Calculated properties

crystal & symmetry & functional & ρ(T = 600 K) calculated within DMFT [micro-ohm cm] & S (DMFT, 600 K) [μV/K] \\
\hline
orthorhombic Ga3Mn5 & Cmmm & r²SCAN+DMFT at 600 K with a fixed double counting, paramagnetic, with an assumed rate for phonons & 196 & 4.4 \\